At the r²SCAN level, BaHo₂CuO₅ [#62] (T/K = 600) shows a frequency below which heat is carried in 100 nm grains (50%) of 57 cm-1 and a frequency below which heat is carried in 100 nm grains (90%) of 185 cm-1.

At the r2SCAN+rVV10 level, CrNbSe₄ [#187] shows a log moment slope with log volume of 0.51 and a hydrostatic bulk modulus of 33.4 GPa.